Calculated properties

* Ti2MoAlN2 in Imm2, at 12 GPa: PET-MAD-S 1.6 (machine-learned potential) (remark: without LO-TO splitting) ω_max(Γ) 728 cm^-1